Formula; Symmetry; Method; Result
ReCl3; No. 166; r2SCAN meta-GGA; "volume of the conventional unit cell (hexagonal axes) 1989 Å³; number of formula units Z 18; volume per atom 27.62 Å³"
ScTiIr; No. 189; PET-OMAD-S (machine-learned potential); cell volume (9 atoms) 158.5 Å³